Ag6SnSb in P-6m2 by HSE06 -> calculated E_gap 0.0 eV